DFT results

At the r2SCAN+rVV10 level, the cesium sodium bismuth chloride Cs2NaBiCl6 (R-3) shows a conventional cell volume (hexagonal axes) of 935.7 Å³, a number of atoms in the cell of 30 and a volume per atom of 31.19 Å³.

At the PET-OMat-S (machine-learned potential) level, HfTaF6 (Fm-3m) shows a cell volume (Z = 4) of 593.6 Å³.

At the r2SCAN+rVV10 level, wurtzite-stannite Ag2HgSnSe4 shows a volume of the conventional unit cell of 441.9 Å³ and a number of atoms in the cell of 16.

According to r²SCAN, KNiAu3C6N6 (P312) has a cell volume V (Z = 1) of 306.7 Å³.

At the r²SCAN level, intermetallic SrPt2InSn (P4/nmm) shows a unit cell volume of 232.5 Å³ and a number of atoms in the cell of 10.

At the SevenNet-0 (machine-learned potential) level, Mg2CdZn2Se5 (R3m) shows a volume of the conventional unit cell (hexagonal axes) of 785.0 Å³ and a number of formula units Z of 3.

According to MACE-MPA-0 (machine-learned potential), intermetallic VRuNi2 (P4/mmm) has a unit cell volume (4 atoms) of 48.56 Å³.

According to PET-OMAD-S (machine-learned potential), BaIrAs2 (Cmcm) has a cell volume (16 atoms) of 355.3 Å³.

According to MACE-MPA-0 (machine-learned potential), HfTi2WO8 (Imm2) has a unit-cell volume (24 atoms) of 280.6 Å³ and a volume per atom of 11.69 Å³.

At the r²SCAN level, Na3Al5Se8 (P422) shows a unit cell volume (Z = 1) of 374.2 Å³.

According to r²SCAN, intermetallic SrMg3Ag2 (P6/mmm) has a conventional cell volume of 144.5 Å³ and a number of atoms in the cell of 6.

According to rev-vdW-DF2, the indium niobium oxide InNbO4 (P2/c) has a conventional cell volume of 146.9 Å³, a number of atoms in the cell of 12 and a volume per atom of 12.24 Å³.

At the r²SCAN level, the lithium yttrium nitride Li3YN2 (Ia-3) shows a cell volume V of 1139 Å³ and a number of formula units Z of 16.

At the PET-OMAD-S (machine-learned potential) level, TiSi5C6 (P3m1) shows a unit cell volume (12 atoms) of 129.3 Å³ and a volume per atom of 10.78 Å³.

At the BEEF-vdW level, Y2CO (R-3m) shows a unit cell volume (hexagonal axes, 12 atoms) of 186.0 Å³.

According to r2SCAN+rVV10, In3AsP2 (Cc) has a unit cell volume of 631.8 Å³ and a number of atoms in the cell of 24.